1. CGe8Sn (R3m): MACE-MPA-0 (machine-learned potential) unit cell volume (hexagonal axes, 30 atoms) 669.8 Å³, volume per atom 22.33 Å³